First-principles data

When cubic Cs$_2$CaHgF$_6$ in Fm$\bar{3}$m is calculated with a learned potential, quasi-harmonic to first order, on a structure that the potential relaxed and DFT didn't, the direction-averaged linear CTE at room temperature (MLIP) is 13.2 ppm/K, the average coefficient of linear thermal expansion between 300 and 1000 K from a machine-learned interatomic potential is 14.3 ppm/K, the mean Grüneisen constant at room temperature using a machine-learned force field is 1.14, the (∂P/∂T)_V at room temperature from a machine-learned interatomic potential is 2.36 MPa/K, the linear thermal expansion coefficient along the a axis at room temperature from a machine-learning potential is 13.2 ppm/K and the MLIP-predicted axial thermal expansion coefficient α$_b$ at room temperature is 13.2 ppm/K.